Q: What does r2SCAN+rVV10 give for C₃H₆N₈O (No. 14)?
A: The distance to the convex hull is 209 meV/atom, the cohesive energy is 4.47 eV per atom and the theoretical density is 1.71 g/cm3.